[r²SCAN with HSE06's shift] amorphous Ga–Zn–O (38.1 at.% Ga, 2.4 at.% Zn and 59.5 at.% O) (remark: a learned potential made the glass): refractive index n at λ = 633 nm = 1.895
[r²SCAN with HSE06's shift] amorphous Sn46Ga38In16 oxide (remark: a learned potential made the glass): refractive index n at λ = 633 nm = 2.033